DFT results

At the r2SCAN level, the (10-10) Yb3Ge5 surface (space group P-62m, #189) (remark: on the YbGe side of (10−10), N next to Yb, H to Ge and Yb) shows a r2SCAN E_act for NH3_ads dissociation of 1.06 eV, a r2SCAN energy of NH3 fragments coadsorbed on neighboring sites of -0.87 eV and a NH3 dissociation TS energy (r2SCAN) of -0.103 eV.